Q: What does r2SCAN give for tetragonal MnCo2Ga3 (space group P4/mmm, No. 123)?
A: The phonon contribution to the Helmholtz free energy (T = 50 K) is 34 meV/atom, the phonon contribution to the Helmholtz free energy (T = 100 K) is 31 meV/atom, the phonon contribution to the Helmholtz free energy (T = 200 K) is 15 meV/atom, the phonon contribution to the Helmholtz free energy (T = 298 K) is -11 meV/atom, the phonon contribution to the Helmholtz free energy (T = 600 K) is -135 meV/atom and the phonon contribution to the Helmholtz free energy (T = 1000 K) is -358 meV/atom.

Q: What does rVV10 give for C16H11ClO (space group P1) (+1% biaxial strain in the (001) plane)?
A: The mh* (harmonic average over directions) is 2.696 m0, the strain energy is 0.136 meV/atom and the ⟨σ∥⟩ (tension positive) is 0.189 GPa.

Task: estimate the OFR2 result for a scandium atom occupying a niobium lattice site (Sc_Nb) (site 3 of 3) in tetragonal pentaniobium trisilicide (space group I4/mcm, No. 140) (doped with 10% scandium).
Answer: mean density of states in a window of roughly ±0.4 eV centred on EF 0.388 states/eV per atom

Q: What does r2SCAN give for triclinic Ag3Cu3P2S8 (space group P1, No. 1) (for T = 300 K)?
A: The phonon frequency below which 50% of the heat is carried for a grain size of 100 nm is 28 cm⁻¹ and the phonon frequency below which 90% of the heat is carried for a grain size of 100 nm is 110 cm⁻¹.

Q: What does r2SCAN give for a neutral vacant bismuth site (Va_Bi) in orthorhombic BaBiO(BO3) (space group Pnma, No. 62) (Bi-rich growth conditions)?
A: The unrelaxed formation energy E_f is 7.17 eV and the net magnetic moment change Δμ is 1 Bohr magnetons.

Q: What does r2SCAN give for cubic Rb4AcPa3O12 (space group Im-3m, No. 229)?
A: The distance between the nearest protactinium and oxygen atoms is 2.05 Å, the distance between the nearest actinium and oxygen atoms is 2.42 Å and the distance between the nearest rubidium and oxygen atoms is 3.16 Å.

Task: estimate the PET-OMAD-S (machine-learned potential) result for orthorhombic ordered YHf0.5Ti1.5Ir2 (space group C222, No. 21) (uniaxially strained by +0.8% along [100]).
Answer: strain energy 0.490 meV/atom and applied uniaxial stress (σ > 0 for tension) 1.057 GPa

Q: What does r2SCAN+rVV10 give for trigonal Ce2H2I3Cl (space group P3m1, No. 156)?
A: The E_above_hull is 5 meV/atom, the atomization energy per atom is 3.96 eV atom⁻¹, the crystallographic density Dx is 5.33 g/cm^3 and the spin-orbit-corrected formation energy per atom is -1.568 eV atom⁻¹.

Q: What does r2SCAN give for Y6SnP3S2 (space group C2/m)?
A: The plasma frequency ωp is 3.15 eV, the root-mean-square Fermi velocity is 5.85 ×10⁵ m/s, the resistivity–mean free path product (ρλ) is 31.5 ×10⁻¹⁶ Ω m², the lowest free-carrier plasma energy is 2.72 eV, the Drude plasma energy (maximum over directions) is 3.57 eV and the resistivity–mean free path product along the best axis is 24.0 ×10⁻¹⁶ Ω m².

Q: What does SOGGA11 give for triclinic C4H5N3Te (space group P-1, No. 2)?
A: The ε∞ (isotropic average) is 3.167 and the n_avg (long-wavelength limit, mean over directions) is 1.780.

Q: What does HSE06 give for Fr3PtO4 (space group I4/mmm)?
A: The magnitude of the largest Pt magnetic moment within atomic spheres is 0.90 Bohr magnetons and the magnitude of the largest O magnetic moment within atomic spheres is 0.40 Bohr magnetons.

Q: What does r2SCAN+DMFT at 600 K with a fixed double counting give for trigonal Co2Ga3 (space group P-3m1, No. 164)?
A: The DMFT luminous transmittance of a 10 nm thick metallic film is 28 %, the PM-phase bandgap Eg in the DMFT calculation of optical spectra is 0.0 eV, the DMFT optical spectral weight below 0.5 eV relative to band theory is 84 %, the α(5000 nm) from DMFT is 40.0 per μm, the R(5000 nm) from DMFT is 92 % and the solar-weighted absorptance of a smooth, flat surface from dynamical mean-field theory is 48.4 %.